Computed values

[DFT-r2SCAN] rhombohedral ordered MgSe0.5Te0.5 [R3m]: a = 4.379 Å, c-axis lattice parameter = 21.52 Å, density ρ = 3.556 g/cm^3, average nearest-neighbor distance = 2.631 Å, minimum distance from Mg to any other atom = 2.572 Å
[DFT-r2SCAN] rhombohedral La2Rh5Zn12 [R-3m]: La 5d PDOS at EF (states/eV/La atom) = 0.73, La 4f PDOS at EF (states/eV/La atom) = 0.074, Rh 4d PDOS at EF (states/eV/Rh atom) = 0.71, Zn 3d PDOS at EF (states/eV/Zn atom) = 0.013